According to r2SCAN+rVV10, TaO2(110)/cubic PbTiO3(100) (remark: this method failed a lab check: work of separation) has a work of separation of 1.94 J/m².

According to r2SCAN+rVV10, Nb5Si3(100)/Cs2HgO2(001) (remark: this method failed a lab check: work of separation) has a work of separation of 2.22 J/m².

According to r2SCAN+rVV10, Nb3Si2(110)/Ba2CaWO6(112) (remark: this method failed a lab check: work of separation) has a work of separation of 2.28 J/m².

According to r2SCAN+rVV10, cubic PbTiO3(110)/LaTaO4(001), lattice match 2 has a work of separation of 1.59 J/m², a shortest distance across of 2.08 Å and an interface dipole of -0.489 eV.